DFT results

Calculations on MgNiAl (space group Imma) with r²SCAN yield a Fermi-level DOS projected onto Ni 3d orbitals (per eV per Ni atom) of 0.39 and a Fermi-level DOS projected onto Al 3p orbitals (per eV per Al atom) of 0.37.
With r2SCAN+rVV10, we obtain for Na₂LiP₃O₉·4H₂O (space group P-1, triclinic) a magnetic moment of 0.00 μB/atom.
Calculations on W2B (space group I4/mcm) (+1.5% biaxial strain in the (110) plane, other dimensions held) with WC yield a near-Fermi-level density of states (DOS, window half-width ≈ 0.2 eV) of 0.590 states/eV per atom.
With r²SCAN, we obtain for Ti₃Rh₄Cu (space group R-3m, rhombohedral) a g(EF) of 0.64 per eV per atom.